Computed values

Task: estimate the spin-polarised G0W0 from HSE06 (with r2SCAN+U's spin-orbit coupling added) result for Cu2NiHfO6 (space group R3) (start: HSE06).
Answer: fundamental gap from one-shot GW on top of HSE06 including spin–orbit effects 2.12 eV and offset of the lowest unoccupied d level above the conduction band edge from HSE06-based G₀W₀ including spin-orbit coupling 0.00 eV

Task: estimate the spin-polarised G0W0 from HSE06 (with PBEsol+U's spin-orbit coupling added) result for Y₂FeMoO₆ (space group #14) (start: HSE06).
Answer: fundamental gap from one-shot GW on top of HSE06 including spin–orbit effects 1.94 eV, exchange splitting of the conduction band minimum from G0W0 on top of HSE06 including spin-orbit coupling 0.96 eV and offset of the lowest unoccupied d level above the conduction band edge from HSE06-based G₀W₀ including spin-orbit coupling 0.00 eV